AlAs1−xSbx (x = 0.6875)/InxGa1−xAs (x = 0.5625) on a (001) InP substrate by HSE06 with spin–orbit coupling -> conduction band offset ΔE_c (positive if lower in AlAs0.3125Sb0.6875) -0.899 eV, valence band offset ΔE_v (positive if lower in In0.5625Ga0.4375As) 0.176 eV, computed band gap E_g of AlAs0.3125Sb0.6875 1.324 eV, computed band gap E_g of In0.5625Ga0.4375As 0.601 eV
InxGa1−xAs (x = 0.4375)/AlAs on a (001) In0.375Al0.625As substrate by HSE06 with spin–orbit coupling -> conduction band offset ΔE_c (positive if lower in In0.4375Ga0.5625As) 0.547 eV, valence band offset ΔE_v (positive if lower in AlAs) 0.472 eV, computed band gap E_g of In0.4375Ga0.5625As 0.719 eV, computed band gap E_g of AlAs 1.74 eV
In0.9375Al0.0625As0.5625P0.4375/InAs0.4375P0.5625 on InAs0.4375P0.5625(001) by HSE06 with spin–orbit coupling -> conduction band offset ΔE_c (positive if lower in In0.9375Al0.0625As0.5625P0.4375) -0.030 eV, valence band offset ΔE_v (positive if lower in InAs0.4375P0.5625) 0.032 eV, computed band gap E_g of In0.9375Al0.0625As0.5625P0.4375 0.873 eV, computed band gap E_g of InAs0.4375P0.5625 0.876 eV
AlxGa1−xP (x = 0.375)/AlxGa1−xP (x = 0.5) on a (110) Al0.5Ga0.5P substrate by HSE06 with spin–orbit coupling -> conduction band offset ΔE_c (positive if lower in Al0.375Ga0.625P) -0.079 eV, valence band offset ΔE_v (positive if lower in Al0.5Ga0.5P) 0.076 eV, computed band gap E_g of Al0.375Ga0.625P 2.233 eV, computed band gap E_g of Al0.5Ga0.5P 2.229 eV
ZnO/CdxZn1−xO (x = 0.1875) on a (0001) Mg0.3125Zn0.6875O substrate by HSE06 with spin–orbit coupling -> conduction band offset ΔE_c (positive if lower in ZnO) -0.458 eV, computed band gap E_g of ZnO 2.472 eV, computed band gap E_g of Cd0.1875Zn0.8125O 1.916 eV
β-Al1.25In0.5Ga0.25O3/β-Ga2O3 on β-Al1.25In0.5Ga0.25O3(001) by a dielectric-dependent hybrid with spin–orbit coupling -> conduction band offset ΔE_c (positive if lower in β-Al1.25In0.5Ga0.25O3) -0.435 eV, computed band gap E_g of β-Al1.25In0.5Ga0.25O3 5.581 eV, computed band gap E_g of β-Ga2O3 4.970 eV
InxAl1−xSb (x = 0.25)/In0.75Ga0.25As0.875Sb0.125 on a (001) AlSb substrate by HSE06 with spin–orbit coupling (remark: a layer has next to no gap) -> conduction band offset ΔE_c (positive if lower in In0.25Al0.75Sb) -1.44 eV, valence band offset ΔE_v (positive if lower in In0.75Ga0.25As0.875Sb0.125) 0.119 eV, computed band gap E_g of In0.25Al0.75Sb 1.35 eV, computed band gap E_g of In0.75Ga0.25As0.875Sb0.125 0.0281 eV
Al0.125Ga0.875N/Al0.5625Ga0.4375N on GaN(0001) by HSE06 with spin–orbit coupling -> conduction band offset ΔE_c (positive if lower in Al0.125Ga0.875N) 0.508 eV, computed band gap E_g of Al0.125Ga0.875N 3.466 eV, computed band gap E_g of Al0.5625Ga0.4375N 4.217 eV